Computed values

Within r2SCAN+rVV10, Th2Bi3Te in P4mm, tetragonal is found to have a heat of formation of -0.92 eV atom⁻¹.

K2LiNpS4 in P2/m, monoclinic was studied in r²SCAN, where its electron effective mass along [010] equals 4.3 mₑ and its electron effective mass in a direction tilted 2 degrees from the c axis equals 15 mₑ.

A Sn-for-Mg substitution in CaMgCu in P2_1/c, monoclinic (sublattice concentration 1/8) was studied in r²SCAN, where its energy of substitution equals -1.13 eV.

RbCe(SO4)2·H2O in P2_1/c, monoclinic was studied in r2SCAN+U, where its first-order pressure coefficient of the electronic gap equals -3.4 meV/GPa, its calculated ∂E_g/∂(ln V) equals 0.10 eV, its calculated direct band gap deformation potential ∂E_g,dir/∂ln V equals 0.09 eV, its relative change in magnetic moment per unit volumetric strain, (dM/M)/(dV/V) equals 0.02 and its bulk modulus (K) equals 28.9 GPa.

Within r2SCAN+U, ZnNiZrO5 in P2/c is found to have a maximum local magnetic moment of 0.62 Bohr magnetons and a magnetization of 0.00 T.

Na2ZnMnO4 in P2/m, monoclinic was studied in r2SCAN+U, where its heat of formation equals -1.85 eV atom⁻¹.

Within r2SCAN with spin–orbit coupling, p-type conduction in K2Cu2GeS4 in P2/c, monoclinic is found to have a S (900 K, doping 1e+18 cm⁻³) of 815 μV K⁻¹, a S (900 K, doping 1e+19 cm⁻³) of 618 μV K⁻¹, a S (900 K, doping 1e+20 cm⁻³) of 420 μV K⁻¹ and a S (900 K, doping 1e+21 cm⁻³) of 219 μV K⁻¹.

Within r²SCAN, Na2Cu2MnS4 in C2/m, monoclinic is found to have a 3d-projected local density of states at the Fermi level per eV per copper atom of 0.66, a 3d-projected local density of states at the Fermi level per eV per manganese atom of 0.17 and a 3p-projected local density of states at the Fermi level per eV per sulfur atom of 0.59.

Within r²SCAN, TiRhAs in Pnma is found to have an EFG tensor eigenvalue V_zz for As of 2.54 ×10²¹ V/m², an As quadrupolar asymmetry parameter η_Q of 0.42, an unsigned quadrupole coupling constant (QCC) of As of 19.1 MHz and a highest zero-field quadrupole resonance frequency of the As nuclei of 9.81 MHz.

Within r2SCAN+rVV10, 54Ta2O5·35Lu2O3·11Al2O3 glass (remark: a learned potential made the glass) is found to have a dielectric constant (electronic part) of 4.08 and a zero-frequency dielectric constant of 17.3.

Within r2SCAN with HSE06 band edges, Li on Zn's site in ilmenite-type ZnSnO3 in R-3 (remark: further charges may be stable) is found to have a (−1/0) charge transition level above the VBM of 0.82 eV and a (−1/0) charge transition level below the CBM of 2.53 eV.

Mn5Ge3B in P6_3/mcm, hexagonal was studied in r²SCAN, where its K_0 equals 136 GPa.

Within HSE, BaSr4N2Se2 in C2/m is found to have a calculated bandgap energy of 1.56 eV.

scandium oxybromide in Pmmn, orthorhombic (600 K) was studied in r2SCAN+rVV10, where its frequency at 50% cumulative lattice thermal conductivity equals 135 1/cm and its frequency at 90% cumulative lattice thermal conductivity equals 464 1/cm.

Within r²SCAN, SrEu(CN2)Br2 in Cm is found to have a m_e* of 0.51 mₑ.

Within GGA-PBEsol, PbSi4C4Sn in P3m1, trigonal is found to have a N(E) within ~0.2 eV of E_F of 0.170 states/eV per atom.

Within PET-OMAD-S (machine-learned potential), In5AlN4Sb2 in P3m1, trigonal is found to have a heat of formation of -0.12 eV atom⁻¹.

Cs2Cu2HgCl6 in C2/m, monoclinic was studied in r2SCAN+rVV10 shifted to the HSE06 gap, where its calculated absorption edge offset above E_g equals 0.21 eV, its direct-transition absorption onset at α = 10 × 10⁴ cm⁻¹ equals 2.41 eV, its direct absorption coefficient at 589 nm equals 8.6 per μm and its theoretical maximum power conversion efficiency of a 0.5 μm thick solar cell from direct absorption equals 26.5 %.

Ca6Ag3Sn5 in Cm was studied in r²SCAN, where its Ag–Sn nearest-neighbor distance equals 2.76 Å, its minimum Ag–Ag interatomic distance equals 2.78 Å, its minimum Sn–Sn interatomic distance equals 2.89 Å, its Ca–Ag nearest-neighbor distance equals 3.17 Å and its Ca–Sn nearest-neighbor distance equals 3.23 Å.

Zr3Zn5 in Amm2, orthorhombic was studied in r²SCAN, where its mean atoms-in-molecules (AIM) charge on Zr equals 1.09 e and its mean atoms-in-molecules (AIM) charge on Zn equals -0.66 e.

Within r²SCAN, NbCoB2 in Pnma, orthorhombic is found to have a net spin moment of 0.00 μB/atom.

Within r²SCAN, Y3Ni7Si4 in C2/m is found to have a ρλ product along the least favorable axis of 32.2 ×10⁻¹⁶ Ω m².

Within r²SCAN, dicesium potassium hexacyanoferrate(III) in P2_1/c, monoclinic is found to have a net spin moment of 0.06 μB/atom.

Within r²SCAN, La2Au6Si3 in P-62m is found to have an Au–Si nearest-neighbor distance of 2.44 Å and a La–Au nearest-neighbor distance of 3.14 Å.

aluminum tantalate in I4_1/a, tetragonal (600 K) was studied in r²SCAN, where its median mean free path of heat-carrying phonons equals 10 nm, its v_median of heat-carrying phonons equals 3.4 km s⁻¹ and its median phonon scattering time for heat-carrying modes equals 2.8 ps.

Cs2Li2TiO4 in P-1, triclinic was studied in r²SCAN, where its K_0 equals 40 GPa.

a cubic TiN (100)/rhombohedral Bi2GeTe4 (0001) Schottky contact was studied in r2SCAN+rVV10 with HSE06 band edges (remark: this method failed a lab check: a barrier's change between two metals on one substrate), where its hole barrier height equals 1.06 eV.

Within r²SCAN, Ge3Sb4O12 in I-43d, cubic is found to have a calculated E_g (direct) of 4.03 eV and a calculated band gap with SOC of 3.98 eV.

PtS in P42/m was studied in HSE06 with spin–orbit coupling, where its relaxation-time-normalized electrical conductivity of the undoped crystal parallel to the a axis at 600 K equals 0.00011 ×10¹⁸ per Ω m s, its relaxation-time-normalized electrical conductivity of the undoped crystal parallel to the a axis at 900 K equals 0.0097 ×10¹⁸ per Ω m s, its relaxation-time-normalized electrical conductivity of the undoped crystal parallel to the c axis at 600 K equals 4.4e-05 ×10¹⁸ per Ω m s and its relaxation-time-normalized electrical conductivity of the undoped crystal parallel to the c axis at 900 K equals 0.0049 ×10¹⁸ per Ω m s.

A N-for-O substitution in Li4Ta3NbO12 in R3, rhombohedral (9b site (0.05, 0.34, 0.61)) was studied in r2SCAN with HSE06 band edges, where its number of unpaired electrons (q = +3) equals 0.00, its number of unpaired electrons (q = +2) equals 1, its number of unpaired electrons (q = +1) equals 0.00 and its number of unpaired electrons (q = -1) equals 0.00.

CaPdIn6 in P4/mmm, tetragonal was studied in PET-OMAD-S (machine-learned potential), where its Hill-averaged shear modulus G_H equals 14.94 GPa, its Young's modulus E in the Hill approximation equals 40.99 GPa, its C11 equals 71.07 GPa, its C12 equals 38.46 GPa, its C13 equals 46.51 GPa and its C33 equals 76.37 GPa.

Hf2Ti2CN3 in P4mm, tetragonal was studied in GGA-PBEsol, where its C33 equals 513.3 GPa, its C44 equals 150.5 GPa, its Poisson's ratio ν_H in the Hill approximation equals 0.223, its aggregate compressional wave velocity V_P equals 7.135 km s⁻¹, its polycrystalline transverse sound velocity equals 4.258 km s⁻¹ and its Debye temperature derived from elastic moduli equals 637.8 K.